Computed values

Q: What does MEAM (force field) give for CoPd (Fd-3m)?
A: The cell volume V (32 atoms) is 418.4 Å³.

Task: estimate the r2SCAN+D4 result for TiTeSe (P3m1).
Answer: cell volume V (Z = 1) 75.39 Å³

Task: estimate the DFT-r2SCAN result for SrYGa2As3 (P3m1).
Answer: cell volume V (7 atoms) 173.6 Å³

Q: What does DFT-r2SCAN give for CsVN2 (Fd-3m)?
A: The cell volume V (32 atoms) is 575.4 Å³.

Q: What does PBE+U give for K3CoF5 (I4/mcm)?
A: The cell volume V (Z = 4) is 649.8 Å³ and the volume per atom is 18.05 Å³.

Q: What does DFT-PBEsol give for Mg2HgS3 (P3m1)?
A: The cell volume V (12 atoms) is 282.8 Å³.

Task: estimate the DFT-r2SCAN result for Sc4GaPSe2 (P2/m).
Answer: cell volume V (Z = 1) 161.8 Å³

Task: estimate the r2SCAN+rVV10 result for CmHBr2 (P63/mmc).
Answer: cell volume V 185.2 Å³ and number of atoms in the cell 8

Task: estimate the DFT-PBEsol result for NbPt2Al3 (P4/mmm).
Answer: cell volume V (Z = 1) 89.92 Å³

Q: What does r2SCAN+rVV10 give for KCdAs (P63/mmc)?
A: The cell volume V is 173.7 Å³ and the number of atoms in the cell is 6.

Q: What does WC give for CsNa2BiBr6 (R3)?
A: The cell volume V (hexagonal axes, Z = 3) is 1059 Å³.

Task: estimate the DFT-r2SCAN result for Li8TaNb7O24 (R3).
Answer: cell volume V (hexagonal axes, 120 atoms) 1268 Å³

Q: What does DFT-r2SCAN give for YZn2 (P6/mmm)?
A: The cell volume V (3 atoms) is 59.91 Å³.

Q: What does DFT-r2SCAN give for Sc3CoC4 (Immm)?
A: The cell volume V (Z = 2) is 176.8 Å³ and the volume per atom is 11.05 Å³.

Q: What does r2SCAN+U give for infinite-layer SrCuO2?
A: The cell volume V (4 atoms) is 52.84 Å³ and the volume per atom is 13.21 Å³.

Q: What does DFT-PBEsol give for Nb2SiS (Imm2)?
A: The cell volume V is 126.3 Å³ and the number of atoms in the cell is 8.